DFT results

| formula | space group | theory | resistivity rise at 300 K [% per K] | resistivity at 77 K [μΩ cm] | resistivity of 8nm wire along best of three axes at 300 K [μΩ cm] | current weighted mean free path at 300 K [nm] | Drude lifetime at 300 K [fs] | electronic thermal conductivity by Wiedemann Franz at 300 K [W/(m K)] |
|---|---|---|---|---|---|---|---|---|
| Rh2ZnIn | P4/mmm | DFT (r2SCAN) | 0.36 | 0.64 | 21 | 38 | 43 | 190 |
| Mg2Pd | Fd-3m | DFT (r2SCAN) | 0.36 | 2.7 | 35 | 11 | 16 | 44 |
| nickel palladium silicide NiPdSi | P-62m | DFT (r2SCAN) | 0.37 | 3.0 | 35 | 12 | 19 | 40 |
| praseodymium ruthenium germanide PrRu2Ge2 | I4/mmm | DFT (r2SCAN) | 0.36 | 2.7 | 20 | 9.5 | 15 | 44 |
| Pd5TlP | P4/mmm | PBEsol+SOC | 0.36 | 2.3 | 31 | 27 | 36 | 56 |